With r²SCAN, we obtain for tetragonal GdAgAu (space group I4mm) a shear modulus of 32 GPa and a Young modulus of 86 GPa.